Cd2BaCs3Cl9 [#164] | r²SCAN+rVV10 shifted to the HSE06 gap | static refractive index n(0): 1.71 | ε_inf: 2.93 | index of refraction at 589 nm: 1.74 | long-wavelength refractive-index anisotropy: 0.005 | birefringence at a wavelength of 589 nm: 0.006 | V_d: 38
ordered TlI0.6Br0.4 [#12] | r²SCAN shifted to the HSE06 gap + SOC | static refractive index n(0): 2.41 | ε_inf: 5.79 | index of refraction at 589 nm: 2.68 | long-wavelength refractive-index anisotropy: 0.022 | birefringence at a wavelength of 589 nm: 0.032 | direct absorption onset at α = 1 μm⁻¹: 2.35 eV
ScRbSe4 [#125] | r²SCAN+rVV10 shifted to the HSE06 gap | static refractive index n(0): 2.77 | ε_inf: 7.65 | index of refraction at 589 nm: 3.21 | long-wavelength refractive-index anisotropy: 0.686 | birefringence at a wavelength of 589 nm: 1.066 | direct absorption onset at α = 1 μm⁻¹: 2.30 eV
MoBaTl2Cl8 [#10] | r²SCAN+U+rVV10 shifted to the HSE06 gap | static refractive index n(0): 2.17 | ε_inf: 4.69 | index of refraction at 589 nm: 1.66 | long-wavelength refractive-index anisotropy: 0.388 | birefringence at a wavelength of 589 nm: 0.918 | direct absorption onset at α = 1 μm⁻¹: 1.32 eV